## AgBr₆SbTl₂ (space group No. 14)
r²SCAN+rVV10 results
band center ε_5s − E_VBM of occupied Sb states: -8.19 eV
Sb 5p PDOS per atom integrated over occupied states: 2.1
Br 4p PDOS per atom integrated over occupied states: 5.4
band center ε_4p − E_VBM of occupied Br states: -2.64 eV

## Cl₆In₂MnV (space group No. 2)
r²SCAN+U results
band center ε_3d − E_VBM of occupied V states: -0.95 eV
Cl 3p PDOS per atom integrated over occupied states: 5.6
band center ε_3p − E_VBM of occupied Cl states: -3.53 eV

## C₆H₂BrClI₂ (space group No. 4)
r²SCAN+rVV10 results
band center ε_4p − E_VBM of occupied Br states: -2.68 eV
Cl 3p PDOS per atom integrated over occupied states: 5.1
band center ε_3p − E_VBM of occupied Cl states: -3.46 eV

## CaCuTe₃Y (space group No. 63)
r²SCAN+rVV10 results
band center ε_5p − E_VBM of occupied Te states: -2.81 eV

## AgNaPuSe₃ (space group No. 63)
r²SCAN+rVV10 results
band center ε_4p − E_VBM of occupied Se states: -2.24 eV

## AuLaS₂ (space group No. 57)
r²SCAN results
band center ε_3p − E_VBM of occupied S states: -2.69 eV

## Cs4SrGe3Se9 (space group R3)
r²SCAN+rVV10 results
band center ε_4p − E_VBM of occupied Se states: -1.42 eV

## KLaGeS4 (space group P21)
r²SCAN+rVV10 results
band center ε_4s − E_VBM of occupied Ge states: -9.76 eV
Ge 4p PDOS per atom integrated over occupied states: 2.2
S 3p PDOS per atom integrated over occupied states: 4.7
band center ε_3p − E_VBM of occupied S states: -1.76 eV

## AgBr₆LiPu (space group No. 163)
r²SCAN+U results
band center ε_4p − E_VBM of occupied Br states: -1.89 eV

## CdGe₂MgP₄ (space group No. 82)
r²SCAN results
band center ε_3p − E_VBM of occupied P states: -2.52 eV

## Ba₄Sb₄Sn (space group No. 137)
r²SCAN+rVV10 results
band center ε_5s − E_VBM of occupied Sb states: -8.33 eV
Sb 5p PDOS per atom integrated over occupied states: 4.5
band center ε_5p − E_VBM of occupied Sb states: -1.34 eV

## CdPSbSn (space group No. 24)
r²SCAN+rVV10 results
band center ε_5s − E_VBM of occupied Sb states: -9.18 eV
Sb 5p PDOS per atom integrated over occupied states: 3.8
band center ε_5p − E_VBM of occupied Sb states: -2.36 eV
P 3p PDOS per atom integrated over occupied states: 4.1
band center ε_3p − E_VBM of occupied P states: -2.94 eV